Simulation summary

compound, symmetry, system, method, remark, result, measured
In2TeSe4, I4/m, -, r2SCAN with spin–orbit coupling, -, "σ/τ (undoped, 900 K) 0.0011 ×10¹⁸ per Ω m s", -
wurtzite BeTe, -, holes, r2SCAN with spin–orbit coupling, -, maximum power factor per unit relaxation time (PF/τ) at 300 K 4.1 ×10¹⁰ W/(m K² s); maximum power factor per unit relaxation time (PF/τ) at 600 K 13 ×10¹⁰ W/(m K² s); maximum power factor per unit relaxation time (PF/τ) at 900 K 25 ×10¹⁰ W/(m K² s), -
RhVTe4, Cm, -, r2SCAN+rVV10, -, heat of formation -0.44 eV per atom, -
BeSiSb2, I-42d, -, r2SCAN+rVV10, -, electron density-of-states effective mass 0.53 mₑ; conduction-band effective DOS at 300 K 9.8e+18 per cm³; ΔE to next CB 0.00 eV; effective hole mass 0.26 mₑ; mdh* 0.86 mₑ; effective DOS Nv (T = 300 K) 2e+19 per cm³, -
CuSc2O, R3m, ε_biax = +1.5% in the (0001) plane, GGA-PBEsol, -, wavenumber of the lowest-lying optical phonon at the Brillouin zone centre (negative if imaginary) 140.4 1/cm, -
Hf6PtAs2, P-62m, -, r²SCAN, -, interband ε2 at 0.5 eV 46; interband ε2 at 0.75 eV 32; interband ε2 at 1 eV 28; interband ε2 at 1.25 eV 25; interband ε2 at 1.5 eV 28; interband ε2 at 2 eV 26, -
Te16O33, P1, -, r²SCAN, -, electronic dielectric permittivity εel (r2SCAN meta-GGA) 4.79, -
Sr2PdBe, R3m, -, r2SCAN+rVV10, -, crystallographic density Dx 4.03 g/cc; energy above the convex hull of competing phases 97 meV per atom; atomization energy per atom 3.32 eV per atom; electronic density of states at the Fermi level N(EF) 0.63 per eV per atom, -
Lu2CoAl3, P63/mmc, "(10-10) surface, ending in Lu2Al over 2 Al", r²SCAN, -, "surface relaxation Δz of the outer Al atoms (relative to the slab center, outward positive) 0.11 angstrom; surface relaxation Δz of the outer Lu atoms (relative to the slab center, outward positive) -0.01 angstrom", -
Bi10MnTe7, C2/m, -, r2SCAN+rVV10, -, crystallographic density Dx 8.27 g/cc; energy above the convex hull of competing phases 28 meV per atom; atomization energy per atom 2.77 eV per atom; electronic density of states at the Fermi level N(EF) 0.03 per eV per atom, -
Ca3AlO4F, I4/mcm, -, GGA-PBEsol, -, me* 0.44 mₑ, -
TeSe, I4/mmm, -, r2SCAN+rVV10, -, "optical dielectric constant (real part, 633 nm) -37; imaginary dielectric function ε2(633 nm) 17", -
Tl2GeI2Cl2, I4/mmm, -, r2SCAN+rVV10, -, average Bader charge of Tl 0.69 e; average Bader charge of Ge 1.04 e; average Bader charge of I -0.54 e; average Bader charge of Cl -0.67 e, -
Li2CdSiS4, Pmn21, antisite silicon on the lithium sublattice, r2SCAN with HSE06 band edges, -, "spectral width of the emission at T = 300 K (e⁻ capture, initial q = +3) 0.51 eV", -
MgZn4S5, Pmn21, -, HSE, -, theoretical smallest direct gap 3.40 eV, -
interface between Fe(110) and ZrO2(210) (polar orthorhombic hafnia type), -, -, r2SCAN+rVV10, this method failed a lab check: a work of adhesion's change between two substrates, work of separation 1.73 J/m^2; adhesion work (no more than twice the surface energy of the metal) 1.73 J/m^2; equilibrium wetting angle θeq 113 deg, "Fe on ZrO2: work of adhesion = 1.37 J/m² (liquid metal, in Ar + H2, sessile drop contact angle)"
CsGeH3, R3m, (01-12) surface, r2SCAN+rVV10, -, surface energy σ 0.22 J/m^2, -
YPt7Si2, I4/mmm, (1 1 6) surface, r2SCAN+rVV10, -, surface energy σ 1.96 J/m^2, -
KLiThTe3, P21/m, -, r2SCAN+rVV10, -, convex hull distance ΔE_hull 15 meV per atom; atomization energy per atom 4.11 eV per atom; crystallographic density Dx 5.14 g/cc; formation energy with SOC -1.368 eV per atom, -
K2NpTa3O12, R-3m, -, r2SCAN with spin–orbit coupling, -, r2SCAN Eg w/ SOC 0.79 eV, -
Sc2Zr3C4, C2/m, -, r²SCAN, -, nearest-neighbour bond length d(Sc–C) 2.27 angstrom; nearest-neighbour bond length d(Zr–C) 2.27 angstrom, -
hexagonal La(OH)3, P63/m, -, r²SCAN, -, electron Fröhlich coupling constant 3.32; conduction-band polaron binding energy 192 meV; electron effective mass including polaronic renormalisation 1.3 mₑ; hole Fröhlich parameter αh 4.77; h⁺ polaron binding energy 279 meV; average LO phonon energy 55 meV, -
HfRu3, Pm-3m, "double counting: fixed, bands: pbesol, kelvin: 600", PBEsol+DMFT at 600 K with a fixed double counting, -, magnetic-ion PDOS normalized to the total DOS at the poorer DMFT gap edge (0 when the gap is absent or determined by a wide band) 0.00 %, -
La3SbO3, C2/m, at 600 kelvin, r²SCAN, -, force from third-order IFCs as % of that from second-order IFCs at classical thermal displacements 23; four-phonon percentage of the total scattering rate of heat-carrying phonons 12; wave-like tunneling share of κL in percent 22, -
Hf4AuZnN2, P-6m2, -, r²SCAN, -, heat of formation -1.11 eV per atom, -
CaZrSi2O7, C2, lithium dopant on a calcium site, HSE, further charges may be stable, acceptor ionization energy (-/0) 0.75 eV; Ec − ε(-/0) 5.84 eV, -
Pt3Ag2Cu, P-3m1, -, PET-MAD-S 1.6 (machine-learned potential), -, bulk modulus K 170 GPa, -
Zr2Rh3Cd, P-3m1, -, r²SCAN, -, mean atoms-in-molecules (AIM) basin volume for Zr 12.9 Å^3; mean atoms-in-molecules (AIM) basin volume for Rh 20.0 Å^3; mean atoms-in-molecules (AIM) basin volume for Cd 16.6 Å^3, -
KCu4As2, R-3m, "(01-12) surface, ending in half a plane of K over Cu", r²SCAN, -, "surface relaxation Δz of the outer K atoms (relative to the slab center, outward positive) 0.18 angstrom", -
AgZn3GaS5, P1, "aluminum dopant on a zinc site, crystallographic site 1a located at 0.5, 0.34, 1.0", HSE, -, ε(0/+) − Ev 2.82 eV; donor ionization energy (0/+) 0.04 eV, -
ZnSc4N2S, P-6m2, -, r²SCAN, -, theoretical Eg 0.00 eV, -
BaGaF6, R-3m, -, r²SCAN, -, (ρλ)_max (worst transport axis) 316 ×10⁻¹⁶ Ω m²; transport spin polarization Pt -100 %, -